Calculated properties

strontium metasilicate (space group Pm-3m) / r2SCAN (on a learned potential's structures, which DFT didn't relax again where its forces were small, with any size correction from that potential's own relaxations) / 3D O vacancy migration barrier 0.31 eV